Computed values

| Formula | Space group | Case | Method | Remark | Result |
|---|---|---|---|---|---|
| Nb3Ge2 | #127 | H interstitial defect (H_i) | DFT (r2SCAN) | - | binding energy Eb of one inserted H atom 0.10 eV; excess volume of the cell with one added H atom over the pristine cell 1.7 Å3; net cell magnetic moment change ΔM for one added H atom 0.00 μB |
| Pb3BiTe4 | #221 | H interstitial defect (H_i) | r2SCAN+rVV10 | in a cell of 8 atoms | binding energy Eb of one inserted H atom -1.04 eV; excess volume of the cell with one added H atom over the pristine cell 15.1 Å3 |